Calculated properties

Task: estimate the r2SCAN result for Ni2CuSn (Fm-3m).
Answer: unit-cell volume (Z = 4) 207.7 Å³